DFT results

Yb2CuS2O14Te2 (P-1) by r2SCAN -> effective density of states for holes at T = 300 K 1.4e+21 cm⁻³, ΔE to next VB (same spin) 0.60 eV, energy separation between the spin-up and spin-down valence-band maxima 0.26 eV
Ga7Zn (Fm-3m) by r2SCAN -> ωp 11.05 eV, RMS Fermi velocity 15.6 ×10⁵ m/s, electrical resistivity times electron MFP 6.59 ×10⁻¹⁶ Ω m²